First-principles data

We ran G0W0 from r2SCAN on orthorhombic Mg2 N1 Pb1 (space group Cmcm) and found that its τe at 2 eV (G₀W₀) is 7.0 fs, its single-shot GW inelastic MFP of excited electrons at 2 eV is 5.0 nm, its single-shot GW inelastic MFP of excited electrons at 5 eV is 1.6 nm, its quasihole lifetime at 2 eV from one-shot GW is 6.0 fs and its G0W0 hole inelastic mean free path at 2 eV is 2.6 nm.
When Nb12GaSn3 (space group Pmmm) is calculated with G0W0 from r2SCAN, the τe at 2 eV (G₀W₀) is 7.5 fs, the single-shot GW inelastic MFP of excited electrons at 2 eV is 3.7 nm, the single-shot GW inelastic MFP of excited electrons at 5 eV is 0.5 nm, the quasihole lifetime at 2 eV from one-shot GW is 3.8 fs and the G0W0 hole inelastic mean free path at 2 eV is 0.8 nm.
We ran G0W0 from r2SCAN on tetragonal Cu1 Ga4 Zn1 (space group P4/mmm) and found that its τe at 2 eV (G₀W₀) is 18.1 fs, its single-shot GW inelastic MFP of excited electrons at 2 eV is 23.9 nm, its single-shot GW inelastic MFP of excited electrons at 5 eV is 4.5 nm, its quasihole lifetime at 2 eV from one-shot GW is 13.3 fs and its G0W0 hole inelastic mean free path at 2 eV is 11.6 nm.
When CuNbTe2 (space group P21/m) is calculated with G0W0 from r2SCAN, the τe at 2 eV (G₀W₀) is 5.4 fs, the single-shot GW inelastic MFP of excited electrons at 2 eV is 1.23 nm, the single-shot GW inelastic MFP of excited electrons at 5 eV is 1.3 nm, the quasihole lifetime at 2 eV from one-shot GW is 6.3 fs and the G0W0 hole inelastic mean free path at 2 eV is 1.4 nm.